DFT results

According to r²SCAN, BiNbS2 (P-6m2, No. 187) (element: Bi) has a mean screening shift of Bi 4f7/2 of -0.19 eV.